{"formula": "rhombohedral O12 Sc1 Y7", "sg": "R-3", "case": "(0001) face", "xc": "r2SCAN", "surface energy γ [J/m²]": 1.35}
{"formula": "orthorhombic Al1 As3 Sr3", "sg": "Pnma", "xc": "r²SCAN+rVV10", "electron effective mass along b [m_e]": 0.17, "conduction-band effective mass along a [m_e]": 0.76, "effective mass of electrons along the crystallographic c axis [m_e]": 1.4}
{"formula": "monoclinic Ge1 O5 Sr1 Zr1", "sg": "C2/c", "xc": "r2SCAN", "self-trapping energy of the electron polaron [eV]": 0.20, "energy of the self-trapped electron level below the conduction band edge [eV]": 2.01, "electron self-trapping energy at a metal or metalloid site [eV]": 0.20}
{"formula": "YRh2Al", "sg": "Fm-3m", "xc": "r2SCAN", "single-crystal elastic constant C11 [GPa]": 253, "single-crystal elastic constant C12 [GPa]": 101, "single-crystal elastic constant C44 [GPa]": 45.7}
{"formula": "orthorhombic C3 Sr2", "sg": "Fdd2", "case": "(100) face, SrC-terminated, with C beneath, from the bulk band edges", "xc": "r2SCAN", "surface electron affinity χ [eV]": 1.09}
{"formula": "monoclinic Al2 Hg1 S4", "sg": "Pc", "xc": "an optimally tuned hybrid (PBE-based, with a spin-orbit correction)", "calculated Eg^dir − Eg (optimally tuned hybrid) [eV]": 0.00}
{"formula": "YPdF5", "sg": "P-1", "xc": "r²SCAN shifted to the HSE06 gap", "real part of the refractive index at 589 nm with the electric field 47° off the a axis": 1.49, "refractive index at 589 nm for light polarized at 28° to b": 1.58, "n (λ = 589 nm, E at 18° to c)": 1.59}
{"formula": "NaCl-type titanium monoboride", "xc": "r2SCAN", "ρ [g/cm^3]": 4.19, "crystal binding energy relative to isolated atoms [eV per atom]": 5.79, "total density of states (TDOS) at EF [per eV per atom]": 0.566, "measured": "TiB (Pnma): density = 4.5 g/cm³, cohesive energy = 279 kcal/mol (298 K)"}
{"formula": "KDyS2(0001)/TaVO5(010) heterojunction", "xc": "r²SCAN+rVV10 with HSE06 band edges", "remark": "4f levels left out", "VBO (KDyS2 relative to TaVO5) [eV]": 3.20, "CBO (KDyS2 relative to TaVO5) [eV]": 2.86}
{"formula": "monoclinic Cd2 In6 Y3 Zn1", "sg": "C2/m", "xc": "LDA", "remark": "doubtful: it includes the strain energy of another functional's geometry", "excess enthalpy over a mechanical mixture of P4/mmm YZnIn2 and P4/mmm YCdIn2 [meV/atom]": 3.054}
{"formula": "tetragonal Au1 Pd1 Pt1 Zn1", "sg": "I4/mmm", "xc": "r2SCAN", "ρ [g/cm^3]": 15.45, "mean nearest-neighbour distance [angstrom]": 2.663, "a-axis lattice constant [angstrom]": 4.141, "lattice constant c [angstrom]": 14.14, "mean separation ⟨d⟩ between palladium and its 13 closest neighbors [angstrom]": 2.821, "mean separation ⟨d⟩ between platinum and its 13 closest neighbors [angstrom]": 2.821}
{"formula": "trigonal I7 La3 Te1", "sg": "P3m1", "xc": "r²SCAN+rVV10", "energy above hull (E_hull) [meV/atom]": 96, "crystal binding energy relative to isolated atoms [eV per atom]": 4.00, "ρ [g/cm^3]": 4.70, "DFT+SOC formation energy [eV per atom]": -1.680}
{"formula": "tetragonal Bi2 Nb1 Ti5", "sg": "I4/mmm", "xc": "r2SCAN", "plasma energy [eV]": 2.18, "Fermi-surface rms average of vF [×10⁵ m/s]": 1.95, "ρ0λ product [×10⁻¹⁶ Ω m²]": 22.1, "minimum unscreened plasma frequency [eV]": 1.87, "highest plasma frequency ωp in any direction [eV]": 2.70, "ρλ along the most favorable axis [×10⁻¹⁶ Ω m²]": 15.6}
{"formula": "Cs3Te2OF10", "sg": "I4/mmm", "xc": "r2SCAN", "DOS effective mass md* of the conduction band [m_e]": 6.2, "effective conduction band density of states (300 K) [cm^-3]": 3.9e+20, "E(next same-spin CB) − E(lowest CB) [eV]": 3.48, "effective hole mass [m_e]": 7.7, "hole density-of-states effective mass [m_e]": 7.0, "effective density of states at the valence band edge at room temperature [cm^-3]": 4.7e+20}
{"formula": "orthorhombic Mo2 Si6 Ta1", "sg": "C222", "xc": "r2SCAN", "N(EF) including spin-orbit coupling [per eV per atom]": 0.26}
{"formula": "monoclinic Ba3 Si2 Zn2", "sg": "C2/m", "xc": "r2SCAN", "principal component of the electric field gradient at the zinc site [×10²¹ V/m²]": 9.75, "(Vxx − Vyy)/Vzz at the Zn site": 0.53, "size of the Zn NMR quadrupolar coupling CQ [MHz]": 28.8, "highest Zn NQR frequency [MHz]": 8.23, "principal component of the electric field gradient at the silicon site [×10²¹ V/m²]": 2.44, "(Vxx − Vyy)/Vzz at the Si site": 0.66}
{"formula": "Sc4C3(110) on a LaOF(100) substrate", "xc": "r²SCAN+rVV10", "ideal work of separation [J/m²]": 1.80, "shortest nearest-neighbor distance across the interface [angstrom]": 1.97, "interface dipole [eV]": 0.40}
{"formula": "monoclinic O7 V2 W1", "sg": "P21", "xc": "r²SCAN+U+rVV10", "remark": "the magnetic order is undecided", "largest atom-resolved magnetic moment [μB]": 0.91, "magnetisation μ0M [T]": 0.22, "energetic preference for ferromagnetism over the lowest-lying alternative ordering [meV per magnetic atom]": 0.0}
{"formula": "MgZn2-type YRu2", "xc": "r2SCAN", "magnetisation μ0M [T]": 0.036, "spin polarisation P(EF) [%]": -11}
{"formula": "johachidolite (CaAlB3O7)", "case": "electron carriers", "xc": "r²SCAN + spin-orbit coupling", "S at carrier concentration 1e+18 cm⁻³ and T = 600 K [μV/K]": -588, "S at carrier concentration 1e+19 cm⁻³ and T = 600 K [μV/K]": -391, "S at carrier concentration 1e+20 cm⁻³ and T = 600 K [μV/K]": -205, "S at carrier concentration 1e+21 cm⁻³ and T = 600 K [μV/K]": -78}
{"formula": "NaTlIn2Cl4", "sg": "P2/m", "xc": "SevenNet-0 (machine-learned potential)", "V/N [Å3/atom]": 30.9}
{"formula": "orthorhombic Ca6 Ga1 Pd2", "sg": "Immm", "xc": "r2SCAN", "number of electrons per f.u. not assigned to any atom": 0.32}
{"formula": "tetragonal Ag1 Al1 Ge1 Te4", "sg": "I-4", "case": "electron carriers", "xc": "HSE06 + spin-orbit coupling", "S at carrier concentration 1e+18 cm⁻³ and T = 900 K [μV/K]": -501, "S at carrier concentration 1e+19 cm⁻³ and T = 900 K [μV/K]": -336, "S at carrier concentration 1e+20 cm⁻³ and T = 900 K [μV/K]": -160, "S at carrier concentration 1e+21 cm⁻³ and T = 900 K [μV/K]": -80}
{"formula": "trigonal Bi1 Br6 Cd1 Cs1", "sg": "P312", "xc": "WC", "remark": "doubtful: it relaxed to a cell whose proportions differ from the given one's by over 8%", "formation energy from the elements [eV per atom]": -1.34}